monoclinic WZrS2Se2 (Pm, monoclinic) by GFN1-xTB (tight binding) (remark: doubtful: it relaxed to a cell whose proportions differ from the given one's by over 8%) -> cell volume 240.3 Å³, number of formula units Z 2, volume per atom 20.02 Å³
orthorhombic Pb2Sn2S3Te (Pmmm, orthorhombic) by HSE -> volume of the conventional unit cell 220.5 Å³, number of formula units Z 1
NbTa3Si4 (Pmm2) by GGA-PBE -> volume of the conventional unit cell 128.8 Å³, number of formula units Z 1, volume per atom 16.10 Å³
orthorhombic NbVMo2Pt8 (Fmmm, orthorhombic) by r2SCAN-L -> unit-cell volume (Z = 4) 739.5 Å³